DFT results

When rutile GeO2 [P42/mnm] (-0.8% uniaxial strain along [001]) is calculated with PBEsol on HSE06 bands + spin-orbit coupling, the isotropic average of the electron mobility at T = 300 K is 408.9 cm² V⁻¹ s⁻¹, the μ_n (∥ stress, 300 K) is 505.6 cm² V⁻¹ s⁻¹ and the average electron mobility perpendicular to the stress at 300 K is 360.6 cm² V⁻¹ s⁻¹.